Calculations on tetragonal ZrTiAg in P4/nmm, no. 129 with DFT-LDA yield a conventional cell volume of 107.5 Å³, a number of atoms in the cell of 6 and a volume per atom of 17.92 Å³. Calculations on tetragonal HfPtCu<sub>2</sub> in P4/mmm, no. 123 with DFT (PBEsol) yield a conventional cell volume (Z = 1) of 59.08 Å³.